DFT results

PdRh2Zn9 (space group P4/mmm), neutral palladium vacancy (V_Pd), 48 atoms/cell; r²SCAN; DOS within ~0.4 eV of E_F: 0.343 states/eV per atom
AuCd2Co2RhTa2 (space group P-4m2), (2+2) SL; GGA-PBEsol; DOS within ~0.4 eV of E_F: 0.618 states/eV per atom; spin polarisation of the electronic states near the Fermi level: 0.93 %; maximum local spin moment: 1.044 μ_B
Se3Te5VW3 (space group P3m1); r2SCAN+rVV10; DOS within ~0.4 eV of E_F: 0.124 states/eV per atom; spin polarisation of the electronic states near the Fermi level: 20.34 %; maximum local spin moment: 1.178 μ_B
AgAuIr2Ti8 (space group I4/mmm); DFT-LDA; DOS within ~0.4 eV of E_F: 0.639 states/eV per atom
N2SiTi3 (space group P6_3/mmc); r2SCAN+D3(BJ)-ATM; DOS within ~0.4 eV of E_F: 0.370 states/eV per atom
SrZrPI (space group R3m), Ca substituting for Sr, 1 in 7; sX-LDA (remark: doubtful: the average over energy may be far from the value at the Fermi level itself, and can even change the other way); DOS within ~0.4 eV of E_F: 0.555 states/eV per atom
Al8RhY2 (space group P4/mmm); r2SCAN+D3(BJ)-ATM; DOS within ~0.4 eV of E_F: 0.285 states/eV per atom
Co3Nb2Si Laves phase; SOGGA; DOS within ~0.4 eV of E_F: 1.108 states/eV per atom
Au2BiNi6SbSn4 (space group P1); DFT-LDA; DOS within ~0.4 eV of E_F: 0.522 states/eV per atom
BiO2Y2 (space group I4/mmm); r²SCAN; DOS within ~0.4 eV of E_F: 0.120 states/eV per atom
Co3Ni5 (space group P2/m); r²SCAN; DOS within ~0.4 eV of E_F: 0.927 states/eV per atom; spin polarisation of the electronic states near the Fermi level: -70.58 %; maximum local spin moment: 2.010 μ_B
IrCoCuAl3 (space group P4mm); GGA-PBEsol; DOS within ~0.4 eV of E_F: 0.290 states/eV per atom; spin polarisation of the electronic states near the Fermi level: -0.04 %; maximum local spin moment: 0.395 μ_B